When C16H15NOS in Cc, #9 is calculated with r²SCAN+rVV10, the electron density-of-states effective mass is 7.2 m_e, the effective density of states at the conduction band edge at 300 K is 4.9e+20 cm⁻³, the spacing of the two lowest CBs is 0.07 eV, the m_h* is 11 m_e, the valence band DOS mass is 10 m_e and the effective density of states for holes at T = 300 K is 8.1e+20 cm⁻³. When Mn2GaC in R3m is calculated with DFT (r2SCAN), the colour parameter L* is 78, the a* (CIELAB colour) is 1, the b* value is 5 and the C*_ab is 6.